DFT results

Crystal, Space group, Case, Theory, Average Mg 2p3/2 core-electron binding energy (CEBE) in the core-hole approach [eV], Site-to-site spread in Mg 2p3/2 binding energy (max − min) [eV]
Ho₃Mg₂P₂Si₂, R3̄m, element: Mg, "r2SCAN, with a core hole", 48.60, 0.00